Q: What does PBE give for tetragonal ErNi4P4 in I4/m?
A: The unit cell volume is 243.9 Å³, the number of atoms in the cell is 18 and the volume per atom is 13.55 Å³.

Q: What does r2SCAN+rVV10 give for Li3RuIr6 in P-6m2?
A: The unit cell volume (Z = 1) is 136.7 Å³ and the volume per atom is 13.67 Å³.

Task: estimate the PET-OMAD-S (machine-learned potential) result for cubic ordered GaSb0.25P0.75 in P-43m.
Answer: unit cell volume (8 atoms) 176.1 Å³

Q: What does r2SCAN+rVV10 give for trigonal Ga2HfBr6 in P-31m?
A: The unit cell volume (Z = 1) is 293.1 Å³.